According to r²SCAN, triclinic BaCa(O2)2 (space group P-1, triclinic) has an elastic stiffness constant C44 of 35.4 GPa, an elastic stiffness constant C55 of 34.5 GPa, an elastic stiffness constant C66 of 50.7 GPa, an elastic stiffness constant C14 of -4.2 GPa, an elastic stiffness constant C15 of -0.9 GPa and an elastic stiffness constant C16 of -7.9 GPa.

At the MACE-MPA-0 (machine-learned potential) level, tetragonal RhSn2 (space group I4/mcm, tetragonal) (+2% biaxial (001) strain at constant perpendicular cell length) shows a strain energy per atom of 13.00 meV atom⁻¹ and a mean in-plane normal stress in the tension-positive convention of 4.862 GPa.

At the r²SCAN+rVV10 level, Rb2PbZn2Se4 (space group C2/m) shows an effective mass of electrons at an angle of 7° to the crystallographic a axis of 0.20 mₑ, a m_e* along b of 0.90 mₑ and a m_e* at 7° from the ab-plane normal of 3.8 mₑ.

At the r²SCAN level, orthorhombic Pd5Zn2In (space group Pbam, orthorhombic) shows a palladium 4d occupation number per atom of 9.5, an occupied Pd 4d band center relative to the Fermi level of -2.69 eV, a zinc 3d occupation number per atom of 10, an occupied Zn 3d band center relative to the Fermi level of -7.06 eV, an indium 5s occupation number per atom of 1.2 and an occupied In 5s band center relative to the Fermi level of -6.33 eV.

According to r²SCAN, cubic LuCo (space group Pm-3m, cubic) has a density ρ of 10.95 g/cc, an energy relative to competing phases of -49 meV atom⁻¹, a cohesive energy of the solid of 4.70 eV per atom and a DOS at the Fermi level of 0.32 per eV per atom.

At the r²SCAN and r²SCAN+rVV10 level, monoclinic InPS4 (space group C2/m, monoclinic) shows a total (electronic + ionic) dielectric constant of 10.

At the r²SCAN with HSE06 band edges level, interstitial Ni in α-Al2O3 (space group R-3c) (in the growth that favours it most) shows an E_f(q = -2, E_F = E_VBM) of 22.65 eV.

According to r²SCAN with spin–orbit coupling, n-type carriers in monoclinic Sb2Te5 (space group C2/m, monoclinic) (remark: The undoped crystal's own electrons and holes change the coefficient by 10 μV/K or more up to 10¹⁹ per cm³ at 600 K and up to 10¹⁹ at 900 K, and the second set's often at heavier doping and lower temperature too. Those values hang on the gap, and on giving electrons and holes the same relaxation time. r2SCAN usually makes a gap too narrow. HSE06 gives these bands a gap of 0.49 eV) has a thermopower at room temperature for a doping level of 1e+18 cm⁻³ of -361 μV/K, a thermopower at room temperature for a doping level of 1e+19 cm⁻³ of -177 μV/K and a thermopower at room temperature for a doping level of 1e+20 cm⁻³ of -60 μV/K.

According to HSE06, triclinic MgHfV2O6 (space group P1, triclinic) has a theoretical band gap of 2.9 eV.

At the r²SCAN level, rhombohedral ZrNi4Ga2Al (space group R-3m, rhombohedral) shows a closest Ni–Al contact distance of 2.33 angstrom, a closest Ni–Ga contact distance of 2.38 angstrom and a closest Zr–Ni contact distance of 2.73 angstrom.

At the r²SCAN+rVV10 level, monoclinic Tl5BrCl5 (space group C2/m, monoclinic) shows a total DOS at the Fermi energy calculated with SOC of 0.31 per eV per atom.

At the r²SCAN level, Sc2Ni2Rh4C (space group I4/mmm) shows an imaginary part of the dielectric constant due to interband transitions at 3 eV of 16 and an imaginary part of the dielectric constant due to interband transitions at 5 eV of 10.